Computed values

Al2Mg2Se3Te2 in P-3m1
functional: r²SCAN+D3(BJ)
lowest optical phonon at the zone centre (negative if imaginary): 30.60 cm⁻¹
mean lattice thermal conductivity at 300 K: 3.540 W/(m K)
lattice thermal conductivity across the c axis at 300 K: 4.975 W/(m K)
lattice thermal conductivity along the c axis at 300 K: 0.669 W/(m K)
mean lattice thermal conductivity at 300 K with a single isotope of each element: 3.634 W/(m K)

Mn2CoAl3 in P4/mmm
functional: PBEsol
lowest optical phonon at the zone centre (negative if imaginary): 158.0 cm⁻¹

Ba2AuCu in Fm-3m, on the lattice of Ca2AuCu
functional: PBEsol
lowest optical phonon at the zone centre (negative if imaginary): 83.36 cm⁻¹

V2TiC in Cmcm
functional: PBEsol
lowest optical phonon at the zone centre (negative if imaginary): 186.3 cm⁻¹

PCl3 in P63, under an applied pressure of 1.5 GPa
functional: r²SCAN+D3(BJ)
lowest optical phonon at the zone centre (negative if imaginary): 64.57 cm⁻¹

RuNb2N in P-6m2
functional: HSEsol
lowest optical phonon at the zone centre (negative if imaginary): -159.5 cm⁻¹

InZnPdTi in F-43m
functional: HSE06
lowest optical phonon at the zone centre (negative if imaginary): 114.7 cm⁻¹

In4PAs2Sb in P-42m
functional: PBEsol
lowest optical phonon at the zone centre (negative if imaginary): 45.98 cm⁻¹
mean lattice thermal conductivity at 300 K: 13.82 W/(m K)
lattice thermal conductivity across the c axis at 300 K: 13.47 W/(m K)
mean lattice thermal conductivity at 300 K with a single isotope of each element: 13.85 W/(m K)

ZnNiRhSc in F-43m
functional: HSE06
lowest optical phonon at the zone centre (negative if imaginary): 165.6 cm⁻¹

AlPt5P in P4/mmm
functional: HSE06
lowest optical phonon at the zone centre (negative if imaginary): 66.28 cm⁻¹

rhombohedral perovskite NbKO3, [11-20], [1-100] shear strain component = +4.5%
functional: r²SCAN+D3(BJ)-ATM
lowest optical phonon at the zone centre (negative if imaginary): 127.7 cm⁻¹
mean electronic relative permittivity: 4.938
long-wavelength refractive index (mean over directions): 2.222
experimental value: unstrained NbKO3 (Amm2): electronic permittivity 4.5 (single crystal, at 1060 nm, square of refractive index at 1.06 um), refractive index 2.2912 (single crystal, at 600 nm)

TaNa3S2Se2 in Fmm2
functional: PBEsol
lowest optical phonon at the zone centre (negative if imaginary): 60.11 cm⁻¹
mean electronic relative permittivity: 5.400
long-wavelength refractive index (mean over directions): 2.324

CmNi2 in Fd-3m
functional: PBEsol
lowest optical phonon at the zone centre (negative if imaginary): 104.2 cm⁻¹

AlCu8 in I4/mmm
functional: r²SCAN
lowest optical phonon at the zone centre (negative if imaginary): 144.3 cm⁻¹

InAg2 in Fd-3m
functional: HISS
lowest optical phonon at the zone centre (negative if imaginary): -47.10 cm⁻¹

GaAg2ScS4 in I-4
functional: MACE-MPA-0 (machine-learned potential)
lowest optical phonon at the zone centre (negative if imaginary): 38.78 cm⁻¹